Simulation summary

When Ru4Pt3 (#139) is calculated with r2SCAN meta-GGA, the unit cell volume (14 atoms) is 199.8 Å³.
We ran r2SCAN+D3(BJ)-ATM on Rb2NbSeBr4Cl (I4mm) and found that its volume of the conventional unit cell is 566.3 Å³, its number of formula units Z is 2 and its volume per atom is 31.46 Å³.